Computed values

| Crystal | Symmetry | Theory | Result |
|---|---|---|---|
| Hg₂Cr₂O₈·H₂O | C2/c, No. 15 | r²SCAN+rVV10 | mean Bader charge (Hg) 1.24 e; mean Bader charge (Cr) 2.18 e; mean Bader charge (O) -0.90 e; mean Bader charge (H) 0.63 e |
| Ca₅NbN₅ | Cm, No. 8 | r2SCAN meta-GGA | mean Bader charge (Ca) 1.43 e; mean Bader charge (Nb) 2.16 e; mean Bader charge (N) -1.87 e |
| LaCeH₂Cl₄ | P6̄m2, No. 187 | r²SCAN+rVV10 | mean Bader charge (La) 2.00 e; mean Bader charge (Ce) 1.98 e; mean Bader charge (H) -0.58 e; mean Bader charge (Cl) -0.70 e |
| La₅Zn₄Sn | P4/mmm, No. 123 | r2SCAN meta-GGA | mean Bader charge (La) 1.14 e; mean Bader charge (Zn) -1.11 e; mean Bader charge (Sn) -1.26 e |
| AgTaS3 | Cmcm | r2SCAN meta-GGA | mean Bader charge (Ag) 0.46 e; mean Bader charge (Ta) 2.11 e; mean Bader charge (S) -0.86 e |
| Sr₂Mg₃In₂ | C2/m, No. 12 | r2SCAN meta-GGA | mean Bader charge (Sr) 1.28 e; mean Bader charge (Mg) 0.84 e; mean Bader charge (In) -2.53 e |
| CaMnCoGe2 | I-4m2 | r2SCAN meta-GGA | mean Bader charge (Ca) 1.40 e; mean Bader charge (Mn) 0.47 e; mean Bader charge (Co) -0.19 e; mean Bader charge (Ge) -0.84 e |
| Y₂PdGa₁₀ | I4/mmm, No. 139 | r2SCAN meta-GGA | mean Bader charge (Y) 1.67 e; mean Bader charge (Pd) -0.96 e; mean Bader charge (Ga) -0.24 e |
| Cu6ZnAl5 | Immm | r2SCAN meta-GGA | mean Bader charge (Cu) -1.29 e; mean Bader charge (Zn) 0.13 e; mean Bader charge (Al) 1.52 e |
| Y₄AgAl | P4/mmm, No. 123 | r2SCAN meta-GGA | mean Bader charge (Y) 0.98 e; mean Bader charge (Ag) -1.75 e; mean Bader charge (Al) -1.78 e |
| KNaGe₂Cl₆ | C2/c, No. 15 | r²SCAN+rVV10 | mean Bader charge (K) 0.86 e; mean Bader charge (Na) 0.90 e; mean Bader charge (Ge) 1.11 e; mean Bader charge (Cl) -0.67 e |
| Sc2CoNi3 | P63/mmc | r2SCAN meta-GGA | mean Bader charge (Sc) 1.49 e; mean Bader charge (Co) -0.56 e; mean Bader charge (Ni) -0.81 e |
| BaTi₈O₁₆ | P1̄, No. 2 | r²SCAN+U | mean Bader charge (Ba) 1.73 e; mean Bader charge (Ti) 2.31 e; mean Bader charge (O) -1.26 e |
| LiMg4Os2H13 | P63/mmc | r2SCAN meta-GGA | mean Bader charge (Li) 0.90 e; mean Bader charge (Mg) 1.70 e; mean Bader charge (Os) -0.47 e; mean Bader charge (H) -0.52 e |
| AgIrF₆ | R3̄, No. 148 | r2SCAN meta-GGA | mean Bader charge (Ag) 1.00 e; mean Bader charge (Ir) 2.44 e; mean Bader charge (F) -0.57 e |
| Y₃ScP₄ | Cmmm, No. 65 | r2SCAN meta-GGA | mean Bader charge (Y) 1.85 e; mean Bader charge (Sc) 1.75 e; mean Bader charge (P) -1.82 e |
| K₂CuCrS₄ | Fddd, No. 70 | r²SCAN+rVV10 | mean Bader charge (K) 0.83 e; mean Bader charge (Cu) 0.54 e; mean Bader charge (Cr) 1.31 e; mean Bader charge (S) -0.88 e |
| Sr₃Co₄Si₄ | I4̄3m, No. 217 | r2SCAN meta-GGA | mean Bader charge (Sr) 1.30 e; mean Bader charge (Co) -0.46 e; mean Bader charge (Si) -0.51 e |
| Ti₂Ni₂Cu₂InGa | P4̄m2, No. 115 | r2SCAN meta-GGA | mean Bader charge (Ti) 1.36 e; mean Bader charge (Ni) -0.82 e; mean Bader charge (Cu) -0.51 e; mean Bader charge (In) -0.04 e; mean Bader charge (Ga) -0.01 e |
| Na₂U₂HfS₆ | C2/m, No. 12 | r2SCAN meta-GGA | mean Bader charge (Na) 0.87 e; mean Bader charge (U) 1.94 e; mean Bader charge (Hf) 2.19 e; mean Bader charge (S) -1.30 e |
| Cs3ZnF5 | I4/mcm | r2SCAN meta-GGA | mean Bader charge (Cs) 0.91 e; mean Bader charge (Zn) 1.42 e; mean Bader charge (F) -0.83 e |
| Au₃Zn₂Ga₂ | C2/m, No. 12 | r2SCAN meta-GGA | mean Bader charge (Au) -0.77 e; mean Bader charge (Zn) 0.53 e; mean Bader charge (Ga) 0.63 e |
| Na2MgCrH6 | P4/mmm | r2SCAN meta-GGA | mean Bader charge (Na) 0.87 e; mean Bader charge (Mg) 1.65 e; mean Bader charge (Cr) 1.01 e; mean Bader charge (H) -0.73 e |
| MgRhOsO₆ | P4₂nm, No. 102 | r2SCAN meta-GGA | mean Bader charge (Mg) 1.77 e; mean Bader charge (Rh) 1.63 e; mean Bader charge (Os) 2.66 e; mean Bader charge (O) -1.01 e |